DFT results

r²SCAN gives CuP₂Ti₆ [P6̄2m] an ε″ (interband, 0.5 eV) of 38, an ε″ (interband, 0.75 eV) of 31, an ε″ (interband, 1 eV) of 36, an ε″ (interband, 1.25 eV) of 35, an ε″ (interband, 1.5 eV) of 29 and an ε″ (interband, 2 eV) of 23.

r2SCAN+rVV10 gives tetragonal Mo₂B(101) with a hexagonal V₂AlC(0001) overlayer a work of interfacial separation of 5.43 J/m2, a minimum atom–atom distance between film and substrate of 2.22 angstrom and a work function difference (V₂AlC minus Mo₂B) of 0.95 eV.

SOGGA predicts that Sc4PAsBiSb [P2/m] has a density of states within about 0.2 eV of the Fermi energy of 0.284 states/eV per atom.

r2SCAN+D3(BJ) gives I₆SnSr₂ [C2/m] an a-axis length of 19.46 angstrom, a unit-cell edge length b of 4.678 angstrom, a c lattice constant of 8.884 angstrom, a mass density of 4.379 g cm⁻³, an avg. NN distance r_NN of 3.233 angstrom and a conventional unit-cell parameter β of 98.27 °.

r²SCAN gives Ni₂SiY [P6₃/mmc] an yttrium 4d density of states at the Fermi energy per eV per yttrium atom of 0.61, a nickel 3d density of states at the Fermi energy per eV per nickel atom of 0.44 and a silicon 3p density of states at the Fermi energy per eV per silicon atom of 0.47.

r²SCAN predicts that In₈RhU₂ [P4/mmm] has an incompressibility of 76 GPa.

r2SCAN+rVV10 predicts that Dy₂K₃PrS₆ [C2/m] has an average Bader volume per K atom of 20.8 Å^3, an average Bader volume per Pr atom of 19.7 Å^3, an average Bader volume per Dy atom of 15.9 Å^3 and an average Bader volume per S atom of 33.5 Å^3.

r²SCAN gives AlGa₂S₆Sc [C2/c] a linear pressure coefficient of E_g of -3.1 meV/GPa, a computed hydrostatic deformation potential of the gap (dE_g/dlnV) of 0.24 eV, a computed direct-gap volume deformation potential a_V of 0.26 eV and a bulk modulus under hydrostatic loading of 78.7 GPa.